Calculated properties

compound, method, free energy of segregation to grain boundaries [eV], segregation energy at the deepest site [eV], volume added per dissolved atom [Å³]
Cu host with Ta solute at T = 500 K, DFT-r2SCAN, -0.606, -0.716, 7.861